Simulation summary

Compound	Space group	Theory	Remark	Result
Tl2CaSnS3	R3m	r²SCAN+rVV10	-	volume of the conventional unit cell (hexagonal axes, Z = 3) 556.5 Å³
TaRh$_3$	P6$_3$/mmc, hexagonal	SevenNet-0 (machine-learned potential)	-	volume of the unit cell (8 atoms) 119.5 Å³
B1 MgS	-	PBEsol	-	conventional cell volume (8 atoms) 138.8 Å³
NiAs-type CrTe	-	PBEsol	-	volume of the unit cell 86.08 Å³; number of formula units Z 2
Co$_2$Ni$_4$Pt$_3$	C2/m, monoclinic	r²SCAN+rVV10	-	cell volume V (Z = 2) 223.4 Å³
Fe2CoNi	P4/mmm	PBEsol	-	volume of the unit cell 44.00 Å³; number of formula units Z 1; volume per atom 11.00 Å³
RbZnGaBr$_6$	P312, trigonal	r²SCAN+D3(BJ)+SOC	-	unit-cell volume (Z = 1) 291.9 Å³
BaB$_2$C$_8$	P2$_1$/c, monoclinic	HSE06	-	cell volume V (44 atoms) 588.3 Å³
Ni$_9$CdIn$_2$	P-3m1, trigonal	HISS	doubtful: the cell isn't fully relaxed	unit cell volume 172.6 Å³; number of atoms in the cell 12; volume per atom 14.39 Å³
CsMg$_4$B$_3$N$_6$	Immm, orthorhombic	r²SCAN	-	conventional cell volume 418.3 Å³; number of atoms in the cell 28
RhCuAl$_4$	P4/mmm, tetragonal	PBEsol	-	unit cell volume (Z = 1) 98.63 Å³
SrGeF4	Cmcm	r²SCAN	-	cell volume (Z = 4) 379.4 Å³
Ba(C$_2$H$_2$O$_4$)(C$_2$O$_4$)·2H$_2$O	C2/c, monoclinic	r²SCAN	-	volume of the conventional unit cell (Z = 4) 866.0 Å³; volume per atom 10.31 Å³
In3GaP2As2	P-4m2	PET-OMAD-S (machine-learned potential)	-	unit cell volume 406.1 Å³; number of atoms in the cell 16
ordered WS$_{1.5}$Se$_{0.5}$	Cm, monoclinic	PET-OMAD-S+D3(BJ) (machine-learned potential)	-	cell volume 205.0 Å³; number of atoms in the cell 12
TaVGa	Imma	r²SCAN+SOC	-	unit cell volume 180.9 Å³; number of formula units Z 4